With r2SCAN, we obtain for cesium hexafluoroiodate(V) (R-3, No. 148) a mean electronic relative permittivity of 2.336, a long-wavelength refractive index (mean over directions) of 1.528 and a birefringence (extraordinary less ordinary index) of 0.022.

With r2SCAN, we obtain for ZrRhBi (F-43m, No. 216) (+2% biaxial strain in the (001) plane) (remark: doubtful) a mean electronic relative permittivity of 17.83 and a long-wavelength refractive index (mean over directions) of 4.223.

Calculations on KNaHOCl (Pm) with r2SCAN yield a mean electronic relative permittivity of 2.307 and a long-wavelength refractive index (mean over directions) of 1.519.

With PBEsol, we obtain for KCdSbBr$_{6}$ (P312, No. 149) a mean electronic relative permittivity of 3.883, a long-wavelength refractive index (mean over directions) of 1.971 and a birefringence (extraordinary less ordinary index) of -0.222.

Calculations on NaLiTa2O6 (R3) (1 + 1 superlattice) with PBEsol yield a mean electronic relative permittivity of 5.021, a long-wavelength refractive index (mean over directions) of 2.241 and a birefringence (extraordinary less ordinary index) of 0.003.

With r2SCAN, we obtain for Na$_{2}$TiSe$_{3}$ (Imm2, No. 44) (on the lattice of Ag2TiSe3) a mean electronic relative permittivity of 4.607 and a long-wavelength refractive index (mean over directions) of 2.146.

Calculations on NaYAs$_{2}$O$_{7}$ (C2, No. 5) (+2% uniaxial strain along [100]) with r2SCAN+D3(BJ)-ATM yield a mean electronic relative permittivity of 2.889 and a long-wavelength refractive index (mean over directions) of 1.700.

Calculations on Fr2AgInCl6 (Fm-3m) with HLE16 yield a mean electronic relative permittivity of 2.751, a long-wavelength refractive index (mean over directions) of 1.659 and a birefringence (extraordinary less ordinary index) of 0.000.